| formula | symmetry | method | result |
|---|---|---|---|
| Mn2AlC | P63/mmc | DFT (PBEsol) | unit-cell volume 84.80 Å³; number of atoms in the cell 8; volume per atom 10.60 Å³ |
| C24H32Br6N4Pb | P-1 | r2SCAN+rVV10 | unit-cell volume 719.6 Å³; number of atoms in the cell 67 |